At the DFT-HSE06 level, scandium(I) chloride (space group R-3m) shows a sizes of the largest moments within atomic spheres (Sc) of 0.36 μB.